DFT results

Compound & Symmetry & Theory & Formation energy [eV per atom] \\
\hline
YbNiGa & Pnma & PET-OMat-S (machine-learned potential) & -0.67 \\